Calculated properties

MGGAC run on Pb2HfNbO6 (P4/mmm) (remark: doubtful) finished: density of states within about 0.2 eV of the Fermi level = 0.404 states/eV per atom
r2SCAN meta-GGA run on Zr5Ru6Zn (Immm) finished: nearest neighbours (Zr–Ru) = 2.69 Å, nearest neighbours (Ru–Zn) = 2.80 Å
r2SCAN meta-GGA run on Sr3In2Sn2 (C2/m) finished: volume = 34.1 Å³/atom
PET-OMat-S (machine-learned potential) run on InGeSb (R3m) finished: elastic constant C44 = 11.40 GPa, Poisson's ratio (Hill average) = 0.305, longitudinal speed of sound in a polycrystal = 2.635 km/s, transverse speed of sound in a polycrystal = 1.397 km/s, elastic Debye temperature = 150.4 K
HSE06 hybrid DFT run on ZnGa4As4S (R3m) finished: calculated least direct gap = 1.43 eV, calculated band gap with spin-orbit coupling = 1.31 eV, calculated least direct gap with spin-orbit coupling = 1.31 eV
HSE06 + spin-orbit coupling run on Sr5Si3 (I4/mcm), holes finished: highest power factor over relaxation time (300 K) = 6.8 ×10¹⁰ W/(m K² s), highest power factor over relaxation time (600 K) = 8.2 ×10¹⁰ W/(m K² s), highest power factor over relaxation time (900 K) = 8.7 ×10¹⁰ W/(m K² s)
MACE-MPA-0 (machine-learned potential) run on Pu2O2Te (P-3m1) (remark: without LO-TO splitting) finished: highest zone-center phonon frequency = 351 cm-1
r2SCAN+DMFT at 600 K with a fixed double counting, paramagnetic run on AlTi4Mo16S32 (P-43m), double counting: fixed, bands: r2scan, kelvin: 600 finished: paramagnet's gap by DMFT = 0.0 eV, paramagnet's largest lasting local moment along one axis by DMFT = 0.79 μB, largest instantaneous local moment along one axis by DMFT = 1.67 μB